Calculated properties

GaMgN(100) in #129, terminated by GaMgN over GaMgN / DFT (r2SCAN) / tensile surface stress averaged over directions -0.5 N/m
scheelite LuNbO₄, substitutional N impurity at the O site (N_O), in the growth that favours it most / r2SCAN with HSE06 band edges (remark: further charges may be stable) / formation energy with Fermi level in mid gap 1.90 eV
Ba2CuCl6 in P21/c / r2SCAN+rVV10 / nearest neighbours (Cu–Cl) 2.29 Å / nearest neighbours (Ba–Cl) 3.10 Å
B₂Cu₅O₁₀Sn in #14 / r2SCAN+U / mean Bader basin volume (Cu) 9.6 Å³ / mean Bader basin volume (Sn) 9.8 Å³ / mean Bader basin volume (B) 1.6 Å³ / mean Bader basin volume (O) 12.4 Å³
LaAgP4O12 in P21/c / DFT (r2SCAN) / elastic constant (C11) 111 GPa / elastic constant (C12) 32.6 GPa / elastic constant (C13) 36.7 GPa / elastic constant (C22) 88.9 GPa / elastic constant (C23) 17.3 GPa / elastic constant (C33) 85.7 GPa
Mg₂Pt₄Si₃ in #64 / DFT (r2SCAN) / elastic constant (C44) 64.4 GPa / elastic constant (C55) 73.2 GPa / elastic constant (C66) 18.7 GPa
InMg₅Sn₂ in #71 / DFT (r2SCAN) / plasma frequency 6.07 eV / rms Fermi velocity 10.2 ×10⁵ m/s / resistivity times mean free path 14.5 ×10⁻¹⁶ Ω m² / lowest plasma frequency 5.17 eV / highest plasma frequency 6.81 eV / resistivity times mean free path along best axis 11.8 ×10⁻¹⁶ Ω m²
P4₂/mnm MoO₂ (100)/I4/mcm W₂B (101) interface, fit 2 / r2SCAN+rVV10 / work of separation 3.07 J/m² / shortest distance across 1.87 Å / contact potential 1.74 eV
GaCrTeO6 in P42nm, at 600 K / r2SCAN+U / lattice thermal conductivity 12 W/(m K) / isotopically pure lattice thermal conductivity 12 W/(m K) / lattice thermal conductivity in 100 nm grains 7.7 W/(m K) / lattice thermal diffusivity 3.3 mm²/s / isochoric heat capacity 3.60 MJ/(m³ K) / heat capacity weighted anharmonic linewidth percent of frequency 1.9
La3RuTl in P63/m / DFT (r2SCAN) / states at the Fermi level 0.37 per eV per atom
Au₂SnU in #139 / DFT (r2SCAN) / states at the Fermi level 0.42 per eV per atom
HgSiSr in #194 / rev-vdW-DF2 (remark: without LO-TO splitting) / highest zone-center phonon frequency 254 cm⁻¹
Cu₂MnO₇Sr₂Y in #46 / r2SCAN+U and PBEsol+U / highest polar longitudinal frequency 700 cm-1
Ba2Zr7O16 in R-3, Ba on Zr's site, site 18f at 0.0 0.37 0.88 / r2SCAN with HSE06 band edges (remark: further charges may be stable) / zero phonon line (electron capture at charge -1) 3.85 eV / relaxation energy (electron capture at charge -1) 1.43 eV / mean phonon energy (electron capture at charge -1) 56 meV / lower bound on the Huang Rhys factor (electron capture at charge -1) 25.5 / classical barrier to nonradiative capture (electron capture at charge -1) 1.01 eV / emission peak if radiative (electron capture at charge -1) 2.41 eV
Al₂O₇Si₂ in #15, p-type transport / r2SCAN + spin-orbit coupling / Seebeck coefficient at 300 K (doping 1e+18 per cm³) 696 μV/K / Seebeck coefficient at 300 K (doping 1e+19 per cm³) 498 μV/K / Seebeck coefficient at 300 K (doping 1e+20 per cm³) 303 μV/K / Seebeck coefficient at 300 K (doping 1e+21 per cm³) 132 μV/K
CaS₂Sn in #11 / r2SCAN+rVV10 / energy above hull 51 meV/atom / cohesive energy 4.41 eV/atom / density 3.91 g/cm³ / formation energy with spin-orbit coupling -1.447 eV/atom